Computed values

KVWO6 [P41] by DFT (r2SCAN) => magnetic moment per formula unit 0.00 μB
HfSi2O6 [#60] by DFT (r2SCAN) => magnetic moment per formula unit 0.00 μB
Li3Pb [#225] by DFT (PBE) => total magnetization 0.00 μB per formula unit
YbAg4 [Pnma] by DFT (PBE) => total magnetic moment 0.00 μB per formula unit
Ir4B [#166] by DFT (r2SCAN) => net magnetic moment 0.00 μB per formula unit
KYS2 [R-3m] by r2SCAN+rVV10 => net moment 0.00 μB/formula unit
IrCu [#221] by MS-B86bl (remark: another spin order may be lower) => magnetic moment 0.66 μB per formula unit
YHf4N [#15] by DFT (r2SCAN) => total magnetic moment 0.00 μB per formula unit